DFT results

gallium niobate (P2/c) by MACE-MPA-0 (machine-learned potential) -> cell volume V (12 atoms) 133.4 Å³, volume per atom 11.12 Å³
Ga$_{2}$Al$_{5}$As$_{5}$Sb$_{2}$ (R3m) by LDA -> cell volume V (hexagonal axes) 1010 Å³, number of atoms in the cell 42
MgSi$_{16}$O$_{32}$ (P2/m) by r2SCAN -> cell volume V 827.1 Å³, number of formula units Z 1
Ba$_{3}$SeTe$_{2}$ (P$\bar{3}$m1) by r2SCAN -> cell volume V (Z = 1) 248.8 Å³, volume per atom 41.47 Å³
CuAl2-type dichromium boride by revTPSS -> cell volume V 110.2 Å³, number of atoms in the cell 12
SrYZn$_{4}$ (Immm) by r2SCAN -> cell volume V (12 atoms) 265.7 Å³
ordered CuSnAs$_{1.5}$Sb$_{0.5}$ (C2) by BEEF-vdW -> cell volume V (16 atoms) 427.6 Å³
InGaTe$_{2}$ (I222) by LDA -> cell volume V 450.6 Å³, number of formula units Z 4
KHgF$_{3}$ (P4/mmm) by r2SCAN -> cell volume V (Z = 1) 83.10 Å³
YNiGa (P6$_{3}$/mmc) by r2SCAN -> cell volume V 110.7 Å³, number of formula units Z 2
RbCoO$_{2}$ (P2$_{1}$/c) by r2SCAN+U+rVV10 -> cell volume V 273.9 Å³, number of formula units Z 4
Pt2AgCu3 (P4/mmm) by HSE06 -> cell volume V (Z = 1) 83.84 Å³
NbBSe (P-3m1) by r2SCAN -> cell volume V (6 atoms) 95.04 Å³, volume per atom 15.84 Å³
Y$_{2}$ScInN$_{4}$ (Pmm2) by PBEsol -> cell volume V 210.6 Å³, number of formula units Z 2
AlAsBi3Ga3 (#6) by PBEsol -> cell volume V 235.2 Å³, number of formula units Z 1
Nb5MoC3N3 (P3m1) by PET-OMat-S (machine-learned potential) -> cell volume V (12 atoms) 134.7 Å³
hexagonal cadmium telluride by PBEsol -> cell volume V (4 atoms) 135.5 Å³
Ti$_{3}$Ni$_{4}$Al (P4/mmm) by PBE -> cell volume V (8 atoms) 106.5 Å³, volume per atom 13.31 Å³
alpha-PdBi$_{2}$ (C2/m) by r2SCAN+rVV10 -> cell volume V 301.3 Å³, number of atoms in the cell 12
MgCd3O4 (P-4m2) by PBEsol -> cell volume V 119.5 Å³, number of atoms in the cell 8, volume per atom 14.94 Å³
CsInSi$_{7}$Te$_{12}$ (P1) by HSE06 -> cell volume V 1024 Å³, number of atoms in the cell 21, volume per atom 48.75 Å³
PtRhTe$_{3}$ (R$\bar{3}$m) by r2SCAN+D4 -> cell volume V (hexagonal axes, 30 atoms) 709.2 Å³
CsCl-type ruthenium monosilicide by LDA -> cell volume V 24.29 Å³, number of atoms in the cell 2
Mg$_{2}$Sc$_{2}$O$_{5}$ (Pbam) by r2SCAN -> cell volume V 372.2 Å³, number of formula units Z 4